Simulation summary

| formula | symmetry | functional | result |
|---|---|---|---|
| Be11CP6 | R3 | r2SCAN+rVV10 | average volume per atom 12 Å³/atom |
| Ir2ZnTe4 | Fd-3m, no. 227 | r2SCAN+rVV10 | mass per unit volume 9.09 g/cm³; formation energy ΔEcp relative to the most competing phases 48 meV atom⁻¹; cohesive energy Ec 4.17 eV per atom |
| HfSiC2 | P3m1, no. 156 | GLLB-SC | conduction-band effective mass 0.40 m_e |
| Ta3W2Ni2Os | Pmma | DFT-PBE | average volume per atom 15 Å³/atom |